Calculated properties

PBEsol predicts that Zn₉Cu₂Y (I4₁/amd, #141) has a unit-cell volume (48 atoms) of 694.1 Å³ and a volume per atom of 14.46 Å³.
PET-MAD-S 1.6 (machine-learned potential) predicts that BiKNa₂F₆ (Fm3̄m, #225) has a unit-cell volume of 829.2 Å³ and a number of formula units Z of 4.
r2SCAN+rVV10 gives C₁₆H₁₀Cu₃N₇S₃ (P1, #1) a unit-cell volume (Z = 1) of 468.0 Å³.
r²SCAN gives PbNa (P4/mmm, #123) a unit-cell volume of 55.42 Å³ and a number of formula units Z of 1.
SevenNet-l3i5 (machine-learned potential) gives Ni₂VSi₃ (P4̄m2, #115) a unit-cell volume (Z = 1) of 79.75 Å³ and a volume per atom of 13.29 Å³.
MACE-MPA-0 (machine-learned potential) gives OsRb₂O₄ (I4̄2m, #121) (remark: doubtful: it relaxed to a cell whose proportions differ from the given one's by over 8%) a unit-cell volume of 364.7 Å³ and a number of formula units Z of 2.
r²SCAN gives Ru₂DyB (P6₂22, #180) a unit-cell volume (Z = 3) of 183.5 Å³.
r²SCAN predicts that NaMgF3 (Pnma) has a unit-cell volume of 222.4 Å³ and a number of atoms in the cell of 20.
r²SCAN predicts that SnGa₄Mg₂ (I4/mmm, #139) has a unit-cell volume of 562.8 Å³ and a number of formula units Z of 4.
r2SCAN+D3(BJ) predicts that HfTaS2Se2 (P2/m) has a unit-cell volume of 132.5 Å³ and a number of formula units Z of 1.
PBE predicts that sillimanite (Al₂SiO₅) has a unit-cell volume (Z = 4) of 341.5 Å³ and a volume per atom of 10.67 Å³.
PET-OMat-S (machine-learned potential) gives CaCo4O8 (R-3m) a unit-cell volume (hexagonal axes) of 455.7 Å³, a number of formula units Z of 3 and a volume per atom of 11.69 Å³.
PBE predicts that VTiO₄ (Cmmm, #65) has a unit-cell volume of 124.6 Å³ and a number of atoms in the cell of 12.
Tersoff (force field) predicts that bct Si (I4/mmm, #139) has a unit-cell volume of 170.4 Å³ and a number of atoms in the cell of 8.
HSE12 predicts that Pt2Cu5Ag (I4/mmm) has a unit-cell volume (Z = 2) of 216.4 Å³.
WC gives Ta₃As (Pm3̄n, #223) a unit-cell volume of 133.8 Å³ and a number of formula units Z of 2.
r²SCAN predicts that Zn₄Ag₃LiPd₄Ba₄ (R3m, #160) has a unit-cell volume (hexagonal axes) of 1188 Å³ and a number of formula units Z of 3.
PBE predicts that fluorite-type NiSi₂ has a unit-cell volume of 161.3 Å³ and a number of formula units Z of 4.
LDA gives Ge₃N₄ (I4̄3d, #220) a unit-cell volume (28 atoms) of 304.7 Å³.
PET-OMAD-S (machine-learned potential) gives GaLiHf (P6̄m2, #187) a unit-cell volume of 49.33 Å³ and a number of formula units Z of 1.
PBEsol gives Nb (Fm-3m) a unit-cell volume of 73.31 Å³ and a number of atoms in the cell of 4.
r²SCAN predicts that Zn₂IrCe (Cmcm, #63) has a unit-cell volume (Z = 4) of 297.1 Å³.
r2SCAN+rVV10 predicts that rock-salt ScAs (Fm-3m) has a unit-cell volume of 162.5 Å³ and a number of atoms in the cell of 8.
r²SCAN predicts that Ru₄Sc₃Th (R3̄m, #166) has a unit-cell volume (hexagonal axes, 24 atoms) of 422.2 Å³.
LDA gives InCsSe (Cmcm, #63) a unit-cell volume of 404.4 Å³ and a number of atoms in the cell of 12.
r²SCAN predicts that GaCrTiC (P6₃mc, #186) has a unit-cell volume (Z = 2) of 99.60 Å³ and a volume per atom of 12.45 Å³.
optB88-vdW predicts that UCs₂O₄ (I4/mmm, #139) has a unit-cell volume (14 atoms) of 289.0 Å³ and a volume per atom of 20.64 Å³.
SevenNet-l3i5 (machine-learned potential) predicts that Al₃Ni₂Mn (P4/mmm, #123) (remark: not the ground state) has a unit-cell volume (Z = 1) of 74.32 Å³ and a volume per atom of 12.39 Å³.
PBEsol predicts that NbTaRu₂C₃ (P1̄, #2) has a unit-cell volume (Z = 2) of 162.9 Å³ and a volume per atom of 11.63 Å³.
PBEsol gives rutile WO2 (P42/mnm) a unit-cell volume (6 atoms) of 65.98 Å³.
SevenNet-l3i5 (machine-learned potential) gives AlIn₃GaN₅ (Imm2, #44) a unit-cell volume of 280.0 Å³ and a number of formula units Z of 2.
HSEsol gives InKSb₄ (Pnma, #62) a unit-cell volume (Z = 4) of 824.4 Å³.